tetragonal Al8NP7 (P-4m2, no. 115) (under 6 GPa pressure) was studied in r2SCAN, where its lowest optical phonon at the zone centre (negative if imaginary) equals 126.1 cm⁻¹, its mean lattice thermal conductivity at 300 K equals 56.17 W/(m K), its lattice thermal conductivity across the c axis at 300 K equals 57.13 W/(m K), its lattice thermal conductivity along the c axis at 300 K equals 54.27 W/(m K) and its mean lattice thermal conductivity at 300 K with a single isotope of each element equals 56.17 W/(m K).
Within PBEsol, LuCuSi (P63mc) is found to have a lowest optical phonon at the zone centre (negative if imaginary) of 108.5 cm⁻¹.